Computed values

With PBEsol+DMFT, we obtain for Ti<sub>4</sub>IrAg (space group P4/mmm, #123) an electronic heat capacity coefficient of 8.838 mJ/(mol K²). Calculations on CoPdB<sub>2</sub> (space group P2<sub>1</sub>/c, #14) (uniaxial [010] strain of -1%) with PBEsol+DMFT yield an electronic heat capacity coefficient of 6.800 mJ/(mol K²). Calculations on W<sub>3</sub>Mo<sub>4</sub> (space group Fmm2, #42) (uniaxial [001] strain of -1.6%) with PBEsol+DMFT yield an electronic heat capacity coefficient of 9.583 mJ/(mol K²). Calculations on Co<sub>2</sub>Al<sub>2</sub>Ge (space group P-3m1, #164) with PBEsol+DMFT yield an electronic heat capacity coefficient of 9.050 mJ/(mol K²). Calculations on PdCuAsS (space group P4/nmm, #129) with PBEsol+DMFT yield an electronic heat capacity coefficient of 3.552 mJ/(mol K²). With PBEsol+DMFT, we obtain for NiPS (space group P3m1, #156) an electronic heat capacity coefficient of 2.580 mJ/(mol K²). With PBEsol+DMFT, we obtain for NbAu (space group Cmme, #67) an electronic heat capacity coefficient of 2.962 mJ/(mol K²). With PBEsol+DMFT, we obtain for MoAlO<sub>4</sub> (space group Cmmm, #65) an electronic heat capacity coefficient of 4.902 mJ/(mol K²). Calculations on V2Ta4C3N3 (space group P3m1) with PBEsol+DMFT yield an electronic heat capacity coefficient of 21.78 mJ/(mol K²). With PBEsol+DMFT, we obtain for Sc<sub>7</sub>Co<sub>2</sub>S<sub>2</sub> (space group Imm2, #44) an electronic heat capacity coefficient of 19.15 mJ/(mol K²). Calculations on Hf<sub>2</sub>CoIr<sub>2</sub>NiAl<sub>2</sub> (space group P-4m2, #115) with PBEsol+DMFT yield an electronic heat capacity coefficient of 22.400 mJ/(mol K²). With PBEsol+DMFT, we obtain for CaRhFeAsP (space group Imm2, #44) (+1.5% shear deformation between [010] and [001]) an electronic heat capacity coefficient of 8.180 mJ/(mol K²). Calculations on HfZrVS<sub>6</sub> (space group R3, #146) with PBEsol+DMFT yield an electronic heat capacity coefficient of 44.118 mJ/(mol K²). With PBEsol+DMFT, we obtain for HfZrVNi (space group P4mm) an electronic heat capacity coefficient of 35.748 mJ/(mol K²). Calculations on TiFeH (space group Pmma) with PBEsol+DMFT yield an electronic heat capacity coefficient of 5.328 mJ/(mol K²). With PBEsol+DMFT, we obtain for Ta<sub>4</sub>TiC<sub>2</sub>N<sub>3</sub> (space group P3m1, #156) an electronic heat capacity coefficient of 15.60 mJ/(mol K²). With PBEsol+DMFT, we obtain for Cr2Hf2C3 (space group R3m) an electronic heat capacity coefficient of 5.467 mJ/(mol K²). Calculations on ordered Si<sub>3</sub>Mo<sub>0.5</sub>W<sub>0.5</sub>Co<sub>2</sub> (space group I4/mmm, #139) with PBEsol+DMFT yield an electronic heat capacity coefficient of 10.758 mJ/(mol K²). With PBEsol+DMFT, we obtain for Zr<sub>2</sub>FeGaC (space group P4/mmm, #123) (remark: not the ground state) an electronic heat capacity coefficient of 22.905 mJ/(mol K²). Calculations on CoNiAs (space group P4/nmm, #129) with PBEsol+DMFT yield an electronic heat capacity coefficient of 2.544 mJ/(mol K²). Calculations on a sheet of MoVPt2Se8 (space group P2) (1 layer) with PBEsol+DMFT yield an electronic heat capacity coefficient of 21.47 mJ/(mol K²). Calculations on Nb<sub>2</sub>Al (space group I4/mcm, #140) with PBEsol+DMFT yield an electronic heat capacity coefficient of 5.559 mJ/(mol K²). With PBEsol+DMFT, we obtain for TiMoGe2 (space group Imm2) an electronic heat capacity coefficient of 7.024 mJ/(mol K²). With PBEsol+DMFT, we obtain for Co<sub>4</sub>Ni<sub>4</sub>N (space group I4/mmm, #139) (uniaxial [001] strain of +1.2%) an electronic heat capacity coefficient of 138.42 mJ/(mol K²).